Simulation summary

GaHfTaN₄ (Imma) by r2SCAN → net moment 0.00 μB/formula unit
InGaBr₄ (Pnna) by r2SCAN+rVV10 → net moment 0.00 μB/formula unit
DySeF (P4/nmm) by r2SCAN (remark: 4f moments left out) → net moment 0.00 μB/formula unit
BaSrBiSbO6 (R3) by HSE06 → net moment 0.00 μB/formula unit
AcNiGe (P4/nmm) by r2SCAN+rVV10 → net moment 0.00 μB/formula unit
Zr₅Ni₄Al (P4/m) by r2SCAN → net moment 0.00 μB/formula unit
EuAlTaO5 (C2/c) by r2SCAN → net moment 7.00 μB/formula unit
Cu₂MnN₂ (P-3m1) by PBEsol (remark: another spin order may be lower) → net moment 2.77 μB/formula unit
InTa₃O₉ (P2₁/m) by r2SCAN → net moment 0.00 μB/formula unit
Li₁₃Ti₁₅C₁₃₅ (Cmmm) by r2SCAN → net moment 0.00 μB/formula unit
CsKCd₂F₆ (P4/mmm) by HSE06 → net moment 0.00 μB/formula unit
Be₄Co₃Al₅O₁₆ (Pm) by r2SCAN+U → net moment 0.00 μB/formula unit